{"formula": "InZr3F15", "sg": "R-3c", "xc": "r2SCAN", "frequency of the highest polar LO mode [cm^-1]": 632}